r²SCAN with spin–orbit coupling run on PaHI₆ (space group C2/m) finished: valence-band spin-splitting energy = 0.00 meV, valence-band spin-splitting constant = 0.00 eV Å, SOC-induced conduction-band spin splitting = 0.00 meV, spin-splitting parameter α of the conduction band = 0.00 eV Å
r²SCAN with spin–orbit coupling run on Cs₃KW₂S₈ (cesium potassium tungsten sulfide) (space group P3̄m1) finished: valence-band spin-splitting energy = 0.00 meV, valence-band spin-splitting constant = 0.00 eV Å, SOC-induced conduction-band spin splitting = 0.00 meV, spin-splitting parameter α of the conduction band = 0.00 eV Å
r²SCAN with spin–orbit coupling run on Ca3Ga2N4 (space group C2/c) finished: valence-band spin-splitting energy = 0.00 meV, valence-band spin-splitting constant = 0.00 eV Å, SOC-induced conduction-band spin splitting = 0.00 meV, spin-splitting parameter α of the conduction band = 0.00 eV Å
r²SCAN with spin–orbit coupling run on LaHBrCl (space group R3m) finished: valence-band spin-splitting energy = 130 meV, SOC-induced conduction-band spin splitting = 14 meV
r²SCAN with spin–orbit coupling run on Na₄H₂O (space group Pbam) finished: valence-band spin-splitting energy = 0.00 meV, valence-band spin-splitting constant = 0.00 eV Å, SOC-induced conduction-band spin splitting = 0.00 meV, spin-splitting parameter α of the conduction band = 0.00 eV Å
r²SCAN with spin–orbit coupling run on AcTeF (space group P-6m2) finished: valence-band spin-splitting energy = 1 meV, valence-band spin-splitting constant = 0.06 eV Å, SOC-induced conduction-band spin splitting = 0.00 meV
r²SCAN with spin–orbit coupling run on CaAl2Ge2O8 (space group P-3) finished: valence-band spin-splitting energy = 0.00 meV, valence-band spin-splitting constant = 0.00 eV Å, SOC-induced conduction-band spin splitting = 0.00 meV, spin-splitting parameter α of the conduction band = 0.00 eV Å
r²SCAN with spin–orbit coupling run on KLaTiO₄ (potassium lanthanum titanium oxide) (space group P4/nmm) finished: valence-band spin-splitting energy = 0.00 meV, valence-band spin-splitting constant = 0.00 eV Å, SOC-induced conduction-band spin splitting = 0.00 meV, spin-splitting parameter α of the conduction band = 0.00 eV Å
r²SCAN with spin–orbit coupling run on Rb2LiRhBr6 (space group P-3m1) finished: valence-band spin-splitting energy = 0.00 meV, valence-band spin-splitting constant = 0.00 eV Å, SOC-induced conduction-band spin splitting = 0.00 meV, spin-splitting parameter α of the conduction band = 0.00 eV Å
r²SCAN with spin–orbit coupling run on TlAg2AsO4 (space group I-42m) finished: valence-band spin-splitting energy = 0.00 meV, SOC-induced conduction-band spin splitting = 4 meV, spin-splitting parameter α of the conduction band = 0.17 eV Å
r²SCAN with spin–orbit coupling run on C₂₆H₃₆Br₂N₄O₆ (space group P1̄) finished: valence-band spin-splitting energy = 0.00 meV, valence-band spin-splitting constant = 0.00 eV Å, SOC-induced conduction-band spin splitting = 0.00 meV, spin-splitting parameter α of the conduction band = 0.00 eV Å
r²SCAN with spin–orbit coupling run on ordered InSe₀.₇₅S₀.₂₅ (space group Pmn2₁) finished: valence-band spin-splitting energy = 2 meV, SOC-induced conduction-band spin splitting = 0.00 meV
r²SCAN with spin–orbit coupling run on tetragonal CaTiO₃ (space group I4/mcm) finished: valence-band spin-splitting energy = 0.00 meV, valence-band spin-splitting constant = 0.00 eV Å, SOC-induced conduction-band spin splitting = 0.00 meV, spin-splitting parameter α of the conduction band = 0.00 eV Å
r²SCAN with spin–orbit coupling run on C₃H₅CuIN₃S (space group P2₁/c) finished: valence-band spin-splitting energy = 0.00 meV, valence-band spin-splitting constant = 0.00 eV Å, SOC-induced conduction-band spin splitting = 0.00 meV, spin-splitting parameter α of the conduction band = 0.00 eV Å
r²SCAN with spin–orbit coupling run on C₁₂H₈O₂ (space group P2₁/c) finished: valence-band spin-splitting energy = 0.00 meV, valence-band spin-splitting constant = 0.00 eV Å, SOC-induced conduction-band spin splitting = 0.00 meV, spin-splitting parameter α of the conduction band = 0.00 eV Å
r²SCAN with spin–orbit coupling run on Fr₂PbBr₂Cl₂ (space group I4/mmm) finished: valence-band spin-splitting energy = 0.00 meV, valence-band spin-splitting constant = 0.00 eV Å, SOC-induced conduction-band spin splitting = 0.00 meV, spin-splitting parameter α of the conduction band = 0.00 eV Å